## tetragonal Cs2PaSeI5 [I4mm]
r2SCAN+rVV10 shifted to the HSE06 gap results
n_∞: 2.05
electronic contribution to the dielectric constant: 4.21
index of refraction at 589 nm: 2.17
birefringence Δn at long wavelengths: 0.063
birefringence at 589 nm: 0.076
optical absorption edge at 1 μm⁻¹ (direct transitions only): 2.84 eV

## tetragonal Ca8As5H [I-4]
r2SCAN+rVV10 shifted to the HSE06 gap results
n_∞: 2.79
electronic contribution to the dielectric constant: 7.77
index of refraction at 589 nm: 3.31
birefringence Δn at long wavelengths: 0.048
birefringence at 589 nm: 0.085
optical absorption edge at 1 μm⁻¹ (direct transitions only): 2.26 eV

## cubic KRaEuWO6 [F-43m]
r2SCAN shifted to the HSE06 gap results
n_∞: 2.00
electronic contribution to the dielectric constant: 4.02
index of refraction at 589 nm: 2.06
Abbe number: 22
optical absorption edge at 1 μm⁻¹ (direct transitions only): 3.39 eV
computed optical absorption onset relative to E_g: 0.20 eV

## C20H20S2 [P-1]
r2SCAN+rVV10 shifted to the HSE06 gap results
n_∞: 1.91
electronic contribution to the dielectric constant: 3.64
index of refraction at 589 nm: 2.01
birefringence Δn at long wavelengths: 0.572
birefringence at 589 nm: 0.729
Abbe number: 10